| Compound | Space group | Functional | Remark | Result |
|---|---|---|---|---|
| AlInPSb | R3m, rhombohedral | PBE+D3(BJ) | - | unit-cell volume (hexagonal axes, 12 atoms) 325.8 Å³ |
| Pb4Zn2Se3Te3 | C2/m | PBEsol | - | unit-cell volume 660.3 Å³; number of atoms in the cell 24 |
| InAsO4 | C2221 | SCAN0 | - | unit-cell volume (24 atoms) 350.2 Å³ |
| CaAl2O(BO3)2 | R32 | r²SCAN | - | unit-cell volume (hexagonal axes, 36 atoms) 471.2 Å³ |
| Na3YF6 | P21 | r²SCAN | - | unit-cell volume 251.6 Å³; number of formula units Z 2 |
| O₈TeWZr | P2, monoclinic | r²SCAN | - | unit-cell volume 142.3 Å³; number of atoms in the cell 11 |
| NaO₄PbV | Pnma, orthorhombic | PBE+U | - | unit-cell volume (28 atoms) 450.2 Å³; volume per atom 16.08 Å³ |
| germanium | - | PBEsol | - | unit-cell volume (8 atoms) 182.5 Å³; volume per atom 22.82 Å³ |
| MgGa2Al | Pnma | r²SCAN | - | unit-cell volume 288.6 Å³; number of formula units Z 4 |
| CaS₄Sr | C2/m, monoclinic | r²SCAN | - | unit-cell volume 301.9 Å³; number of atoms in the cell 12; volume per atom 25.16 Å³ |
| NaCl-type calcium monotelluride | - | PBEsol+D3(BJ) | - | unit-cell volume 239.5 Å³; number of formula units Z 4 |
| PtS₆SbV | P-1, triclinic | r2SCAN+rVV10 | - | unit-cell volume (Z = 4) 735.5 Å³ |
| SrCl2 | P-62m | PBE+D4 | doubtful: the cell isn't fully relaxed | unit-cell volume (Z = 3) 232.1 Å³; volume per atom 25.79 Å³ |
| Ru₂Si | Fm-3m, cubic | LDA | - | unit-cell volume (12 atoms) 169.3 Å³; volume per atom 14.11 Å³ |
| AlGa₂In₂P₅ | Imm2, orthorhombic | r2SCANh | - | unit-cell volume 444.7 Å³; number of formula units Z 2 |
| FeSiSn | I4/mmm, tetragonal | PET-OMat-S (machine-learned potential) | - | unit-cell volume 189.6 Å³; number of atoms in the cell 12; volume per atom 15.80 Å³ |
| Cl₆OSZr | P-1, triclinic | r2SCAN+rVV10 | - | unit-cell volume 457.4 Å³; number of atoms in the cell 18 |
| CsCl-type BePd | - | PBE | - | unit-cell volume 22.64 Å³; number of formula units Z 1; volume per atom 11.32 Å³ |
| Fe₃GaIn₂ | P4/mmm, tetragonal | MACE-MPA-0 (machine-learned potential) | - | unit-cell volume (Z = 1) 91.96 Å³ |
| silicon mononitride | P6₃/mmc, hexagonal | r2SCAN+rVV10 | - | unit-cell volume (Z = 4) 92.56 Å³; volume per atom 11.57 Å³ |
| Ag₅Cu | Amm2, orthorhombic | r²SCAN | - | unit-cell volume 197.1 Å³; number of atoms in the cell 12 |
| Cd₂Se₃TeZn₂ | C2, monoclinic | Stillinger-Weber (force field) | - | unit-cell volume 425.5 Å³; number of formula units Z 2 |
| BiOSe | I4/mmm, tetragonal | MACE-MPA-0 (machine-learned potential) | - | unit-cell volume (12 atoms) 254.1 Å³; volume per atom 21.18 Å³ |
| HfSe₄Ti | C2/m, monoclinic | r2SCAN+rVV10 | - | unit-cell volume 569.6 Å³; number of formula units Z 4 |